DFT results

According to PBEsol, Cd2GeSiAs4 in I-4 has a conventional cell volume of 388.8 Å³ and a number of formula units Z of 2. At the vdW-DF-C09 level, GaAlSb₂ in R3m, no. 160 shows a conventional cell volume (hexagonal axes) of 353.5 Å³ and a number of formula units Z of 3. According to r2SCAN, MgP₂ in I4₁22, no. 98 has a conventional cell volume of 258.8 Å³ and a number of formula units Z of 4. According to PET-OMAD-S (machine-learned potential), CdTe₅ in Pmna, no. 53 has a conventional cell volume (Z = 2) of 367.6 Å³. At the PBEsol level, Pb4Sn2S4TeSe in C2 shows a conventional cell volume (24 atoms) of 639.9 Å³ and a volume per atom of 26.66 Å³. According to PBEsol, Au₇Ni₂In₂ in Immm, no. 71 has a conventional cell volume (22 atoms) of 376.8 Å³. According to r²SCAN+rVV10, HfVN₂ in I4₁/amd, no. 141 (remark: not the ground state) has a conventional cell volume of 169.3 Å³, a number of atoms in the cell of 16 and a volume per atom of 10.58 Å³. At the r2SCAN level, In₂GaPSb₂ in I4̄m2, no. 119 shows a conventional cell volume of 357.4 Å³ and a number of atoms in the cell of 12.